{"compound": "WRh", "space_group": "Pmma", "system": "(011)-oriented surface", "method": "PBEsol", "E_vac − E_F [eV]": 4.70}
{"compound": "Cd0.9375Hg0.0625S–InP heterointerface, strained to InP (110)", "method": "HSE06 + spin-orbit coupling", "remark": "this method failed a lab check: barrier for electrons", "conduction band step from Cd0.9375Hg0.0625S to InP [eV]": 0.249}
{"compound": "TeSe2", "space_group": "P2_1", "system": "valence-band holes", "method": "r2SCAN + spin-orbit coupling", "remark": "The undoped crystal's own electrons and holes change the coefficient by 10 μV/K or more up to 10¹⁸ per cm³ at 900 K, and the second set's often at heavier doping and lower temperature too. Those values hang on the gap, and on giving electrons and holes the same relaxation time. r2SCAN usually makes a gap too narrow. HSE06 gives these bands a gap of 1.25 eV", "Seebeck coefficient α for a doping density of 1e+18/cm³ at room temperature [μV K⁻¹]": 473, "Seebeck coefficient α for a doping density of 1e+19/cm³ at room temperature [μV K⁻¹]": 282, "Seebeck coefficient α for a doping density of 1e+20/cm³ at room temperature [μV K⁻¹]": 131, "Seebeck coefficient α for a doping density of 1e+21/cm³ at room temperature [μV K⁻¹]": 33}
{"compound": "AgMn2InTe4", "space_group": "I-42m", "method": "r2SCAN+rVV10 and PBEsol+U", "remark": "signs depend on the cell's orientation", "piezo constant e14 [C/m²]": 0.05, "piezo constant e36 [C/m²]": 0.07}
{"compound": "Mg2NiNb2O8", "space_group": "C2/c", "method": "r2SCAN+U", "effective mass of electrons at an angle of 7° to the normal of the ab plane [m_e]": 3.3, "electron effective mass m_e* at 7° from a [m_e]": 6.4, "b-axis electron effective mass [m_e]": 6.9}
{"compound": "Fe3Pa(BO3)4", "space_group": "P1", "method": "r2SCAN+U", "total spin moment (SOC included) [μB per formula unit]": 3.01}
{"compound": "Ti2AgZn", "space_group": "P4mm", "method": "r²SCAN", "shear elastic modulus [GPa]": 49.9, "elastic modulus (E) [GPa]": 131, "transverse contraction ratio": 0.31, "volumetric mass density [g/cc]": 6.86, "bulk modulus (K) [GPa]": 117, "A_U": 2.4}
{"compound": "Co2MoGa", "space_group": "P4/mmm", "method": "r²SCAN", "C_abs/V of a small sphere in water (400–700 nm) [μm²/μm³]": 9.7, "C_abs/V of a small sphere in water (700–1350 nm) [μm²/μm³]": 4.5}
{"compound": "Ca2Pt3O8", "space_group": "R-3m", "system": "substitutional chlorine on the oxygen site (Cl_O), site 6c at 0 0 0.1, in equilibrium with the phases into which the crystal would decompose", "method": "r2SCAN with HSE06 band edges", "remark": "further charges may be stable", "energy of defect formation with the Fermi level at the gap centre [eV]": 2.28}
{"compound": "Ca2PdF6", "space_group": "Cmce", "system": "negative charge carriers (e⁻)", "method": "r2SCAN + spin-orbit coupling", "remark": "The electrons are so heavy that they may hop rather than move in bands, which the calculation assumes", "Seebeck coefficient α for a doping density of 1e+18/cm³ at 900 K [μV K⁻¹]": -833, "Seebeck coefficient α for a doping density of 1e+19/cm³ at 900 K [μV K⁻¹]": -639, "Seebeck coefficient α for a doping density of 1e+20/cm³ at 900 K [μV K⁻¹]": -440, "Seebeck coefficient α for a doping density of 1e+21/cm³ at 900 K [μV K⁻¹]": -237}
{"compound": "MgZr9In2", "space_group": "P4/mmm", "system": "substitutional calcium on the magnesium site (Ca_Mg), 1 in 4", "method": "r²SCAN", "DOS within ~0.4 eV of E_F [states/eV per atom]": 0.952}
{"compound": "ordered W0.125Mo0.875", "space_group": "Fm-3m", "method": "r²SCAN", "atomic volume [Å^3/atom]": 15.9}
{"compound": "Zn4AlGaO7", "space_group": "P6_3/mmc", "method": "r²SCAN", "E_form [eV per atom]": -2.00}
{"compound": "cubic CeO2(110) deposited on orthorhombic LiC(101)", "method": "r2SCAN+rVV10", "work of separation [J/m2]": 1.09, "smallest cross-interface atomic separation [Å]": 1.90, "interface dipole [eV]": -0.70}
{"compound": "La2Ni3Zn2", "space_group": "C2/m", "method": "r²SCAN", "reflectance at a wavelength of 450 nm [%]": 51, "reflectance at a wavelength of 550 nm [%]": 53, "reflectance at a wavelength of 633 nm [%]": 53, "reflectance at a wavelength of 650 nm [%]": 53}
{"compound": "Zn2Fe7O12", "space_group": "I4_1/amd", "method": "r2SCAN+U", "E_form [eV per atom]": -1.68}
{"compound": "Ca2Pt3CuAl4", "space_group": "C222", "system": "Ga substituting for Al (site 1 of 3), 1 in 12", "method": "r²SCAN", "lattice parameter a [Å]": 6.085, "b-axis lattice constant [Å]": 6.098, "unit-cell parameter c [Å]": 10.00, "mean dopant-site bond length (CN = 4) [Å]": 2.547, "atomic volume change ΔΩ/Ω_0 [%]": 0.067}
{"compound": "Ra3PbS4", "space_group": "Pmmm", "method": "r2SCAN+rVV10", "distance to the convex hull [meV atom⁻¹]": 32, "cohesive energy (E_coh) [eV per atom]": 4.41, "volumetric mass density [g/cc]": 6.31, "ΔE_f with SOC [eV per atom]": -1.822}
{"compound": "Na3Sr3Bi2Sb", "space_group": "P-62m", "method": "r2SCAN+rVV10", "average atomic basin volume of sodium from Bader analysis [Å³]": 10.6, "average atomic basin volume of strontium from Bader analysis [Å³]": 23.4, "average atomic basin volume of bismuth from Bader analysis [Å³]": 62.6, "average atomic basin volume of antimony from Bader analysis [Å³]": 65.6}
{"compound": "K3NaV2O7", "space_group": "C2/m", "method": "r²SCAN", "distance to the convex hull [meV atom⁻¹]": 0.0, "cohesive energy (E_coh) [eV per atom]": 5.00, "volumetric mass density [g/cc]": 2.82}
{"compound": "TiNb5", "space_group": "Cmmm", "system": "at 5 GPa", "method": "PBEsol", "frequency of the lowest Γ-point optical mode (negative values denote imaginary frequencies) [cm-1]": 114.5}
{"compound": "Cu2In2O5", "space_group": "P2/c", "method": "r2SCAN+U", "average partial charge on copper by Bader partitioning [e]": 1.15, "average partial charge on indium by Bader partitioning [e]": 1.97, "average partial charge on oxygen by Bader partitioning [e]": -1.25}
{"compound": "Au2AgSn4", "space_group": "R-3m", "system": "on the lattice of Pt2AgSn4", "method": "OFR2", "DOS within ~0.2 eV of E_F [states/eV per atom]": 0.377}
{"compound": "Lu2WO6", "space_group": "P2_12_12_1", "system": "substitutional niobium on the tungsten site (Nb_W)", "method": "r2SCAN with HSE06 band edges", "spectral width of the emission at room temperature (e⁻ capture, initial q = 0) [eV]": 0.66}
{"compound": "Co2ZnGa2", "space_group": "P4/mbm", "method": "r²SCAN", "V_zz(Co) [×10²¹ V/m²]": 3.52, "η_Q(Co)": 0.57, "magnitude of e²qQ/h at the Co site [MHz]": 35.7, "highest-frequency Co NQR line [MHz]": 7.39, "V_zz(Zn) [×10²¹ V/m²]": 9.34, "η_Q(Zn)": 0.00}
{"compound": "amorphous Si64La36 oxide", "method": "a learned potential", "specific mass [g/cc]": 3.840, "number density [atoms/nm³]": 67.133, "mean coordination of the cations": 5.105}
{"compound": "calcium diazide", "space_group": "Fddd", "system": "substitutional oxygen on the nitrogen site (O_N), site 32h at 0.03 0.31 1.0, in equilibrium with the phases into which the crystal would decompose", "method": "r2SCAN with HSE06 band edges", "defect formation energy of the +1 charge state for E_F at the valence band edge [eV]": 2.05, "defect formation energy of the 0 charge state for E_F at the valence band edge [eV]": 3.85, "defect formation energy of the -1 charge state for E_F at the valence band edge [eV]": 6.40, "defect formation energy of the -2 charge state for E_F at the valence band edge [eV]": 11.45}
{"compound": "SnV3O9", "space_group": "P-1", "method": "r2SCAN+U", "remark": "the magnetic order is undecided", "highest magnetic moment on any atom [Bohr magnetons]": 0.66, "volume magnetization μ_0M [T]": 0.06, "magnetic energy difference ΔE = E_other − E_FM (lowest-energy other order) [meV per magnetic atom]": 0.0}
{"compound": "Rb2Na2ThS4", "space_group": "C2/m", "method": "r2SCAN+rVV10", "E_form [eV per atom]": -1.67}
{"compound": "C15 ZrCr2", "method": "rVV10", "calculated band gap [eV]": 0.00}
{"compound": "Ag4CuCl8", "space_group": "C2/m", "method": "r2SCAN+U+rVV10", "minimum copper–chlorine bond distance d_min [Å]": 2.29, "minimum silver–chlorine bond distance d_min [Å]": 2.48}
{"compound": "SbOF3", "space_group": "P-1", "system": "electrons", "method": "r2SCAN + spin-orbit coupling", "(PF/τ)_max (300 K) [×10¹⁰ W/(m K² s)]": 3.6, "(PF/τ)_max (600 K) [×10¹⁰ W/(m K² s)]": 9.7, "(PF/τ)_max (900 K) [×10¹⁰ W/(m K² s)]": 17}